Calculated properties

formula & symmetry & functional & result \\
\hline
tetragonal Re$_6$InGeC$_2$ & P4/mmm & PET-OMat-S (machine-learned potential) & volume of the unit cell 140.4 Å³; number of atoms in the cell 10 \\
hexagonal MgPb$_3$ & P-6m2 & EAM (force field) & unit-cell volume 113.2 Å³; number of formula units Z 1; volume per atom 28.31 Å³ \\
tetragonal LuNi$_2$B$_2$C & I4/mmm & vdW-DF3-opt2 & unit cell volume (12 atoms) 125.2 Å³ \\
rhombohedral Ca$_2$PtGaO$_6$ & R-3 & HSE06 & volume of the conventional unit cell (hexagonal axes, 30 atoms) 337.0 Å³ \\
monoclinic Ti$_2$Fe$_3$Pt$_4$ & C2/m & MACE-MPA-0 (machine-learned potential) & volume of the conventional unit cell (18 atoms) 260.7 Å³ \\
Co3S4 & Fd-3m & LDA & cell volume V 755.9 Å³; number of formula units Z 8; volume per atom 13.50 Å³ \\
orthorhombic Mg$_4$Pd$_3$Cu & Fmmm & PBEsol & cell volume V (Z = 4) 494.5 Å³ \\
rhombohedral BP & R3m & r2SCAN & unit cell volume (hexagonal axes) 210.1 Å³; number of atoms in the cell 18; volume per atom 11.67 Å³ \\
tetragonal V$_2$FeIr & P4/nmm & r2SCAN & volume of the conventional unit cell 210.2 Å³; number of formula units Z 4; volume per atom 13.14 Å³ \\
monoclinic Ga$_3$In$_2$AsSb$_4$ & Cm & r2SCAN & conventional cell volume 598.7 Å³; number of formula units Z 2 \\
trigonal PbGeTeO$_6$ & P312 & SevenNet-0 (machine-learned potential) & unit cell volume 128.4 Å³; number of formula units Z 1 \\
tetragonal YVO$_4$ & I4$_1$/amd & SG4 & conventional cell volume 316.1 Å³; number of formula units Z 4; volume per atom 13.17 Å³ \\